Simulation summary

ordered LiTa0.25Nb0.75O3 in R3, No. 146, Li-on-Nb antisite defect, Wyck. 3a, frac. coords. 0 0 0.11; HSE06 hybrid DFT; (0/+) CTL above the VBM 1.81 eV; (0/+) CTL below the CBM 3.30 eV; (4−/0) CTL above the VBM 2.13 eV; (4−/0) CTL below the CBM 2.98 eV
LiTa3O8 in C2/c, No. 15, interstitial Li; DD-RSH-CAM (remark: further charges may be stable); (0/+) CTL above the VBM 5.67 eV; (0/+) CTL below the CBM 0.54 eV
spinel Y2MgS4, F substitutional on S; r²SCAN with HSE06 band edges (remark: further charges may be stable); (0/+) CTL above the VBM 2.74 eV; (0/+) CTL below the CBM 0.04 eV
ordered ZnSe0.5S0.5 in P-4m2, No. 115, F substitutional on S; r²SCAN with HSE06 band edges; (−/+) CTL above the VBM 2.09 eV; (−/+) CTL below the CBM 0.67 eV
Cd2BeO3 in Cmc21, O vacancy, site 4a at 0 0.41 0.16; DD-RSH-CAM (remark: further charges may be stable); (+/2+) CTL above the VBM 2.50 eV; (+/2+) CTL below the CBM 0.60 eV; (0/+) CTL above the VBM 2.65 eV; (0/+) CTL below the CBM 0.45 eV
chalcopyrite In0.5Al0.5As in I-42d, No. 122, Si substitutional on Al; HSE06 hybrid DFT; (0/+) CTL above the VBM 1.64 eV; (0/+) CTL below the CBM 0.00 eV
AgAuCl4 (silver tetrachloroaurate) in C2/c, No. 15, interstitial Ag; DD-RSH-CAM (remark: further charges may be stable); (0/+) CTL above the VBM 2.11 eV; (0/+) CTL below the CBM 0.79 eV
hexagonal cadmium(II) selenide, La substitutional on Cd; DD-RSH-CAM (remark: further charges may be stable); (0/+) CTL above the VBM 2.09 eV; (0/+) CTL below the CBM 0.02 eV
CaSiN2 (calcium silicon nitride) in Pbca, No. 61, Li substitutional on Ca, 8c site (0.24, 0.51, 0.57); r²SCAN with HSE06 band edges (remark: further charges may be stable); (−/0) CTL above the VBM 0.54 eV; (−/0) CTL below the CBM 4.20 eV
CuGePS in R3m, No. 160, Al substitutional on Ge; HSE06 hybrid DFT; (−/0) CTL above the VBM 0.05 eV; (−/0) CTL below the CBM 0.59 eV
CaF2 in Fm-3m, vacancy of Ca next to interstitial F; HSE06 hybrid DFT; (−/0) CTL above the VBM 1.43 eV; (−/0) CTL below the CBM 8.02 eV; (2−/−) CTL above the VBM 2.69 eV; (2−/−) CTL below the CBM 6.76 eV
La4Bi2S9 in Pnma, No. 62, Zr substitutional on La, 4c site (0.05, 0.25, 0.24); r²SCAN+rVV10 with HSE06 band edges; (−/+) CTL above the VBM 1.56 eV; (−/+) CTL below the CBM 0.15 eV
cubic scandium(III) oxide in Ia-3, No. 206, Mo in an interstitial position; DD-RSH-CAM (remark: further charges may be stable); (2+/3+) CTL above the VBM 3.86 eV; (2+/3+) CTL below the CBM 3.42 eV; (+/2+) CTL above the VBM 4.01 eV; (+/2+) CTL below the CBM 3.28 eV; (0/+) CTL above the VBM 5.34 eV; (0/+) CTL below the CBM 1.94 eV
α-silver antimony disulfide in C2/c, No. 15, S-on-Sb antisite defect; r²SCAN with HSE06 band edges; (0/+) CTL above the VBM 0.78 eV; (0/+) CTL below the CBM 1.34 eV; (−/0) CTL above the VBM 0.85 eV; (−/0) CTL below the CBM 1.27 eV
AgMoO2(PO4) in P2_1/c, No. 14, H in an interstitial position; HSE06 hybrid DFT (remark: further charges may be stable); (0/+) CTL above the VBM 2.08 eV; (0/+) CTL below the CBM 1.27 eV
wurtzite InP in P63mc, P on In's site; HSE06 hybrid DFT; (+/2+) CTL above the VBM 0.91 eV; (+/2+) CTL below the CBM 0.57 eV; (0/+) CTL above the VBM 0.92 eV; (0/+) CTL below the CBM 0.55 eV